We ran G₀W₀@r²SCAN, before the exciton on monoclinic RbB2F7 in No. 5 and found that its calculated G₀W₀ quasiparticle gap (excitonic effects neglected) is 13.40 eV. We ran r2SCAN on trigonal ZnAm6Si2S14 in No. 143 and found that its E_form is -1.58 eV atom⁻¹. We ran r2SCAN on K7(P6O18)(NO3)·H2O in P1 and found that its stiffness matrix element C45 is -1.2 GPa, its stiffness matrix element C46 is 0.4 GPa and its stiffness matrix element C56 is 1.6 GPa. We ran r²SCAN+rVV10 on the Pt(111)/La4Ti3O12(0001) interface and found that its shortest interatomic distance across the interface is 2.38 Å and its interface dipole barrier is 2.87 eV. We ran WC on tetragonal AgPbTeF in No. 129 and found that its calculated energy band gap is 0.79 eV. When tin replacing mercury in monoclinic CdHgZnS3 in No. 4 (1 out of 6) is calculated with PBEsol, the substitutional energy is 0.32 eV. When cubic HfZr3Co4Pt4In4 in No. 215 (↑↑↓↓) is calculated with HISS, the calculated energy band gap is 0.00 eV. We ran r2SCAN on cubic MnCuZnGa in No. 216 and found that its plasma frequency is 6.87 eV, its rms electron group velocity at EF is 7.71 ×10⁵ m/s, its resistivity–mean free path product (ρλ) is 9.74 ×10⁻¹⁶ Ω m² and its transport spin polarisation is 55 %. When hexagonal Ca3AgIn3Sn2 in No. 189 is calculated with r2SCAN, the interband ε2 at 3 eV is 13 and the interband ε2 at 5 eV is 4.3. We ran SG4 on CaPd2GeSi in P4/nmm and found that its DOS within ~0.4 eV of EF is 0.510 states/eV per atom. We ran r2SCAN on rhombohedral NiTi4S8 in No. 166 and found that its Ni local moment is 1.29 μB. When monoclinic Mg2Sn2As3P in No. 5 is calculated with r²SCAN+rVV10, the phosphorus electric field gradient (Vzz) is -8.33 ×10²¹ V/m² and the P-site field-gradient asymmetry parameter is 0.78. When n-type carriers in monoclinic CaTiGeO5 in No. 15 is calculated with HSE06 + SOC, the peak relaxation-time-normalized power factor at 300 K is 7.4 ×10¹⁰ W/(m K² s), the peak relaxation-time-normalized power factor at 600 K is 25 ×10¹⁰ W/(m K² s) and the peak relaxation-time-normalized power factor at 900 K is 42 ×10¹⁰ W/(m K² s). When pseudo-hollandite TlCr5Se8 is calculated with r²SCAN + SOC, the magnetocrystalline anisotropy constant is 0.086 MJ/m³, the magneto-crystalline anisotropy energy E_MCA is 0.033 meV per magnetic atom and the spin part of the magnetisation is 0.57 T. When rhombohedral Li6US6 in No. 166 is calculated with r2SCAN, the electron density-of-states effective mass is 31 m_e, the electron effective density of states (Nc) at 300 K is 4.3e+21 cm^-3, the energy distance from the lowest conduction band to the next is 0.29 eV, the mh* is 0.99 m_e, the density-of-states mass md* for holes is 0.98 m_e and the NV (300 K) is 2.4e+19 cm^-3. We ran r2SCAN on ZnAsP in I212121 and found that its crystal density is 4.757 g/cm3, its average nearest-neighbor distance ⟨dNN⟩ is 2.355 Å, its unit-cell parameter a is 4.296 Å, its unit cell dimension b is 7.183 Å, its c lattice constant is 7.750 Å and its ⟨dNN⟩ (Zn site, 4-fold coordination) is 2.503 Å.